Simulation summary

Within HSE06, CuIn4AlSe8 in P-42m, no. 111 is found to have a cell volume of 387.8 Å³ and a number of atoms in the cell of 14.

BaCaGa4O8 in Imm2, no. 44 was studied in r2SCAN, where its unit cell volume equals 390.3 Å³ and its number of formula units Z equals 2.

Within r2SCAN, Cd2Hf7O16 in R-3, no. 148 is found to have a volume of the unit cell (hexagonal axes, Z = 3) of 915.0 Å³.

CaScPd6Ge in P21/m, no. 11 was studied in r2SCAN, where its unit cell volume equals 310.1 Å³ and its number of formula units Z equals 2.

Cd5STe4 in I-4, no. 82 was studied in HISS, where its conventional cell volume equals 651.0 Å³, its number of formula units Z equals 2 and its volume per atom equals 32.55 Å³.

Within PBEsol, AgBSiO4 in I-4 is found to have a cell volume V (Z = 2) of 156.0 Å³.

Within PBE, Fe2CoSi in P4/mmm is found to have a volume of the conventional unit cell (4 atoms) of 44.63 Å³.

Within r²SCAN+rVV10, ZnGe4(AsO4)6 in R-3 is found to have a unit cell volume (hexagonal axes) of 1274 Å³ and a number of formula units Z of 3.

SrZrPd2P2 in R3m was studied in PET-OMat-S (machine-learned potential), where its volume of the unit cell (hexagonal axes, Z = 3) equals 383.5 Å³ and its volume per atom equals 21.31 Å³.

Within r2SCAN, hexagonal MoSi2 is found to have a unit cell volume of 119.9 Å³, a number of atoms in the cell of 9 and a volume per atom of 13.32 Å³.

BaVSbO6 in P312, no. 149 was studied in r2SCAN, where its unit cell volume (Z = 1) equals 133.8 Å³.

Ba2AuGaCl8 in P4mm, no. 99 was studied in PBE+D3(BJ), where its cell volume V equals 325.1 Å³ and its number of formula units Z equals 1.

Within r2SCAN, Ba3ZnO4 in R-3c, no. 167 is found to have a unit cell volume (hexagonal axes, Z = 6) of 895.2 Å³.

Within PBEsol, AlGa3N2P2 in P3m1, no. 156 is found to have a unit cell volume of 123.8 Å³ and a number of formula units Z of 1.

2H-SiC in P63mc, no. 186 was studied in AM05, where its cell volume V (4 atoms) equals 41.34 Å³ and its volume per atom equals 10.33 Å³.

Hf5Ni in P4/mmm, no. 123 was studied in PBEsol, where its cell volume equals 116.6 Å³, its number of atoms in the cell equals 6 and its volume per atom equals 19.43 Å³.